DFT results

* tetragonal tantalum phosphide (101) on a tetragonal PZT 50/50 (100) [perovskite (110)] substrate: r2SCAN+rVV10 with HSE06 band edges (remark: this method failed a lab check: a barrier's change between two metals on one substrate) φ_Bp 2.74 eV
* amorphous erbium hafnate gate dielectric on gallium nitride: r2SCAN with hybrid band edges (remark: a learned potential made the glass; 4f levels left out) valence-edge offset (hole barrier) 1.176 eV
* crystalline titanium on top of amorphous hafnium silicate, with 4.5 O/nm² at the interface: r2SCAN with HSE06 band edges (remark: a learned potential made the glass; doubtful) φ_Bp 4.862 eV
* Ir₃Sc on top of amorphous silica: r2SCAN with HSE06 band edges (remark: a learned potential made the glass; doubtful) φ_Bp 5.488 eV
* P63/mmc Ti3Al(10-10) on R-3m Bi2Se3(0001): r2SCAN+rVV10 with HSE06 band edges (remark: this method failed a lab check: a barrier's change between two metals on one substrate) φ_Bp 0.33 eV
* crystalline HfZrC₂ on top of amorphous zirconia, with 7 O/nm² at the interface: r2SCAN with HSE06 band edges (remark: a learned potential made the glass; doubtful) φ_Bp 4.333 eV
* amorphous samarium tantalate gate dielectric on 4H-SiC: r2SCAN with hybrid band edges (remark: a learned potential made the glass; 4f levels left out) valence-edge offset (hole barrier) 2.264 eV
* Re₃Zr on top of amorphous alumina: r2SCAN with HSE06 band edges (remark: a learned potential made the glass; doubtful) φ_Bp 4.48 eV
* Be3Ir on amorphous HfO2: r2SCAN with HSE06 band edges (remark: a learned potential made the glass; doubtful) φ_Bp 4.245 eV